Computed values

We ran HSEsol on CrV3C4 (space group P4/mmm, tetragonal) and found that its unit cell volume is 66.96 Å³ and its number of formula units Z is 1.

When Fe2ThCSi (space group Cmcm, orthorhombic) is calculated with MACE-MPA-0 (machine-learned potential), the unit cell volume (Z = 4) is 282.3 Å³.

We ran SevenNet-0 (machine-learned potential) on bixbyite In2O3 (space group Ia-3) and found that its unit cell volume (Z = 16) is 1092 Å³.

We ran DFT (LDA) on Ca6BiSiN2 (space group Fm-3m) and found that its unit cell volume is 849.7 Å³, its number of formula units Z is 4 and its volume per atom is 21.24 Å³.

When platinum carbide (space group R-3m, rhombohedral) is calculated with rev-vdW-DF2, the unit cell volume (hexagonal axes) is 145.5 Å³, the number of formula units Z is 6 and the volume per atom is 12.12 Å³.

When Sm2As4O9 (space group P-1) is calculated with DFT-r2SCAN, the unit cell volume is 462.6 Å³ and the number of formula units Z is 2.

When CsSiH3 (space group P21/m) is calculated with PET-OMAD-S (machine-learned potential), the unit cell volume is 194.2 Å³ and the number of formula units Z is 2.

When ordered ZnS0.25Se0.25Te0.5 (space group C2/m, monoclinic) is calculated with DFT-PBEsol, the unit cell volume (16 atoms) is 315.8 Å³ and the volume per atom is 19.74 Å³.

We ran DFT-r2SCAN on copper(II) oxide (space group P6_3mc, hexagonal) and found that its unit cell volume is 44.49 Å³ and its number of atoms in the cell is 4.

We ran DFT-r2SCAN on BaSrCa2Cu (space group P4/mmm) and found that its unit cell volume (5 atoms) is 211.5 Å³.

When Zn4CsSbAs2 (space group R-3m, rhombohedral) is calculated with DFT-r2SCAN, the unit cell volume (hexagonal axes) is 599.3 Å³, the number of atoms in the cell is 24 and the volume per atom is 24.97 Å³.

When Ti2CN (space group R-3m, rhombohedral) is calculated with DFT-PBEsol, the unit cell volume (hexagonal axes) is 115.1 Å³ and the number of atoms in the cell is 12.

We ran r2SCAN+rVV10 on Sc12CsTe15 (space group P-62m, hexagonal) and found that its unit cell volume (Z = 1) is 875.8 Å³.

We ran DFT-r2SCAN on Cd2Mg2Se3S (space group P1, triclinic) (remark: doubtful: two programs disagree under PBEsol) and found that its unit cell volume is 203.1 Å³, its number of formula units Z is 1 and its volume per atom is 25.39 Å³.

We ran DFT-PBEsol on Pb2SSe (space group P4/nmm) and found that its unit cell volume is 216.8 Å³ and its number of formula units Z is 2.

We ran r2SCAN+D3(BJ) on BiSbSeTe2 (space group P1, triclinic) and found that its unit cell volume (Z = 2) is 320.9 Å³.